Within G0W0 from r2SCAN, HfGe3O8 (space group C2/m) (start: r²SCAN, carriers: holes) is found to have a single-shot GW effective mass of holes in the lightest direction of 1.48 mₑ, a one-shot GW effective mass of holes in the heaviest direction of 2.19 mₑ, an assured hole DOS mass mdh from single-shot GW of 1.77 mₑ, a G0W0 Fermi surface complexity factor for holes of 1.0 and an assured hole complexity factor (G0W0) of 1.0.